Computed values

| Compound | Symmetry | Case | Method | Result |
|---|---|---|---|---|
| RhCu3Ga3 | P6_3/m | - | r²SCAN | plasma frequency 5.19 eV; RMS Fermi velocity 6.05 ×10⁵ m/s; product of resistivity and mean free path 12.0 ×10⁻¹⁶ Ω m²; smallest principal plasma frequency 4.24 eV; ħω_p (max) 6.71 eV; ρλ product along the best axis 7.85 ×10⁻¹⁶ Ω m² |
| Ti2VFe | P4/mmm | - | r²SCAN | bare Drude plasma energy 2.99 eV; unscreened plasma energy (minimum over polarisation directions) 2.75 eV; lowest volume plasmon energy Ep 9.71 eV; total solar absorptance of an opaque surface 44 %; luminous transmittance of a 10 nm thick film 18 %; energy width ΔE of the hyperbolic window 0.00 eV |
| Mg4Pd3Au (10-11) surface | R-3m | top layer Au, then Mg | r²SCAN | work function φ 4.09 eV |
| Sr2FeF6 | P2_1/c | at 300 K | r²SCAN+U | 100 × F_cubic/F_harmonic at classical thermal displacements 25; percentage contribution of four-phonon processes to the scattering of heat-carrying phonons 8; 100 × κC/(κP + κC) 23 |
| B1 VC | - | - | r²SCAN | plasma frequency 6.31 eV; RMS Fermi velocity 5.02 ×10⁵ m/s; product of resistivity and mean free path 6.36 ×10⁻¹⁶ Ω m² |
| TiPdCuAu | I-4m2 | - | r²SCAN | theoretical bandgap 0.00 eV |
| Sr2Mg4Au3In | P-4m2 | - | r²SCAN | ε′(633 nm) -18; ε″(633 nm) 12 |
| Sc2S0.35Se2.65 | Fddd | random mixed crystal | HSE | theoretical Eg (with SOC) 1.37 eV; theoretical direct gap Eg^dir 1.51 eV; theoretical bowing constant of the band gap 0.21 eV |
| Rb3AuH4 | Pmmn | - | r²SCAN | B/G ratio 2.14; compressional wave velocity 2.54 km/s; shear sound velocity 1.37 km/s; Debye-averaged speed of sound 1.53 km/s; Debye temperature 165 K; κph,min 0.39 W m-1 K-1 |
| MgZn | Pm-3m | - | r²SCAN | wavelength at the reflectance minimum 520 nm; R_min at the reflectivity dip 72 % |
| CsRuClO6 | P-1 | - | r²SCAN | max. atomic moment 0.58 Bohr magnetons; magnetisation μ0M 0.00 T; energy gain of the FM state over the most stable alternative spin configuration -8 meV per magnetic atom |
| YbPtSn | P-62m | - | r²SCAN | interband ε2 at 3 eV 10; interband ε2 at 5 eV 7.8 |